Calculated properties

* Ca3BN3 in P4/mmm: r2SCAN + SOC (remark: The undoped crystal's own electrons and holes change the coefficient by 10 μV/K or more up to 10¹⁸ per cm³ at 900 K, and the second set's often at heavier doping and lower temperature too. Those values hang on the gap, and on giving electrons and holes the same relaxation time. r2SCAN usually makes a gap too narrow. HSE06 gives these bands a gap of 1.32 eV) 600 K thermoelectric power (TEP) without doping -220 uV/K, 900 K thermoelectric power (TEP) without doping -126 uV/K
* Hg2SnSe4 in I-4: r2SCAN + SOC (remark: The undoped crystal's own electrons and holes change the coefficient by 10 μV/K or more up to 10¹⁸ per cm³ at 600 K and up to 10¹⁹ at 900 K, and the second set's often at heavier doping and lower temperature too. Those values, of which some even have their sign reversed, hang on the gap, and on giving electrons and holes the same relaxation time. r2SCAN usually makes a gap too narrow. HSE06 gives these bands a gap of 0.91 eV) intrinsic S_aa(300 K) -615 uV/K, intrinsic S_aa(600 K) -330 uV/K, intrinsic S_aa(900 K) -219 uV/K, thermopower S (undoped, c direction, 300 K) -660 uV/K, thermopower S (undoped, c direction, 600 K) -326 uV/K, thermopower S (undoped, c direction, 900 K) -214 uV/K
* 4H-Ge in P63/mmc: r2SCAN + SOC (remark: The undoped crystal's own electrons and holes change the coefficient by 10 μV/K or more up to 10¹⁸ per cm³ at 300 K, up to 10¹⁹ at 600 K and up to 10²⁰ at 900 K, and the second set's often at heavier doping and lower temperature too. Those values, of which some even have their sign reversed, hang on the gap, and on giving electrons and holes the same relaxation time. r2SCAN usually makes a gap too narrow) intrinsic S_aa(300 K) -228 uV/K, intrinsic S_aa(600 K) -204 uV/K, intrinsic S_aa(900 K) -194 uV/K, thermopower S (undoped, c direction, 900 K) -126 uV/K
* CaZnAs in C2/m: r2SCAN + SOC (remark: The undoped crystal's own electrons and holes change the coefficient by 10 μV/K or more up to 10¹⁸ per cm³ at 600 K and up to 10¹⁹ at 900 K, and the second set's often at heavier doping and lower temperature too. Those values hang on the gap, and on giving electrons and holes the same relaxation time. r2SCAN usually makes a gap too narrow. HSE06 gives these bands a gap of 0.77 eV) Seebeck coefficient α without doping (third most conductive axis, T = 300 K) 20 uV/K, Seebeck coefficient α without doping (third most conductive axis, T = 600 K) -78 uV/K, Seebeck coefficient α without doping (third most conductive axis, T = 900 K) -127 uV/K
* HgP2 in R3m: HSE06 + SOC intrinsic S_aa(600 K) -331 uV/K, intrinsic S_aa(900 K) -194 uV/K, thermopower S (undoped, c direction, 600 K) -567 uV/K, thermopower S (undoped, c direction, 900 K) -397 uV/K
* RuBr3 in Pmmn: r2SCAN + SOC (remark: The undoped crystal's own electrons and holes change the coefficient by 10 μV/K or more up to 10²⁰ per cm³ at 300 K, up to 10²¹ at 600 K and up to 10²¹ at 900 K, and the second set's often at heavier doping and lower temperature too. Those values, of which some even have their sign reversed, hang on the gap, and on giving electrons and holes the same relaxation time. r2SCAN usually makes a gap too narrow. HSE06 gives these bands a gap of 1.11 eV; The holes are so heavy that they may hop rather than move in bands, which the calculation assumes) intrinsic S_aa(300 K) -271 uV/K, intrinsic S_aa(600 K) -170 uV/K, intrinsic S_aa(900 K) -139 uV/K
* NiGeS3 in C2/m: r2SCAN + SOC (remark: The undoped crystal's own electrons and holes change the coefficient by 10 μV/K or more up to 10¹⁹ per cm³ at 900 K, and the second set's often at heavier doping and lower temperature too. Those values, of which some even have their sign reversed, hang on the gap, and on giving electrons and holes the same relaxation time. r2SCAN usually makes a gap too narrow) 600 K thermoelectric power (TEP) without doping -580 uV/K, 900 K thermoelectric power (TEP) without doping -432 uV/K
* Ba2SrBi2 in Cmc21: r2SCAN + SOC (remark: The undoped crystal's own electrons and holes change the coefficient by 10 μV/K or more up to 10¹⁹ per cm³ at 900 K, and the second set's often at heavier doping and lower temperature too. Those values hang on the gap, and on giving electrons and holes the same relaxation time. r2SCAN usually makes a gap too narrow. HSE06 gives these bands a gap of 0.88 eV) intrinsic S_aa(600 K) -331 uV/K, intrinsic S_aa(900 K) -276 uV/K, thermoelectric power of the undoped crystal parallel to the b axis at 600 K -605 uV/K, thermoelectric power of the undoped crystal parallel to the b axis at 900 K -441 uV/K, thermopower S (undoped, c direction, 900 K) -164 uV/K